Simulation summary

According to r2SCAN, a-Fe0.62B0.21Si0.1Mo0.07 (remark: a learned potential made the glass; this method failed its lab check) has a phononic thermal conductivity kph at 300 K of 0.81 W/m·K.
At the r2SCAN level, trigonal Ca3Cd2Ga (No. 164) shows a Bader volume averaged over Ca sites of 15.5 Å3, a Bader volume averaged over Cd sites of 37.1 Å3 and a Bader volume averaged over Ga sites of 38.4 Å3.
According to r2SCAN+U, GdNiO2 (C2/m) has a 46 component of the elastic stiffness tensor in Voigt notation of -6.8 GPa.
According to r2SCAN+rVV10, hexagonal NbSeS (No. 186) has a principal component of the electric field gradient at the sulfur site of -2.79 ×10²¹ V/m², a sulfur electric field gradient (EFG) asymmetry parameter of 0.11, a S quadrupolar coupling constant CQ (absolute value) of 4.68 MHz and a highest ν_NQR(S) of 2.34 MHz.
At the r2SCAN+U level, monoclinic Cu3Co3O8 (No. 12) shows a shear modulus of elasticity of 84.3 GPa and a Young's modulus of elasticity of 222 GPa.
At the MACE-MPA-0 (machine-learned potential) level, stannite-type Cu2CdSnTe4 (under uniaxial strain of +1.6% in the [001] direction) shows a lowest zone-center optical phonon frequency (negative if imaginary) of 44.76 1/cm.
According to r2SCAN+D3(BJ), monoclinic CHN5O3 (No. 9) (-2.4% uniaxial deformation along [001], cell otherwise fixed) has an energy difference ΔE with respect to the unstrained lattice of 0.581 meV per atom and a uniaxial stress (tension positive) of -0.750 GPa.
At the r2SCAN level, monoclinic Pt16Si15As (No. 6) shows an enthalpy of formation of -0.7 eV per atom.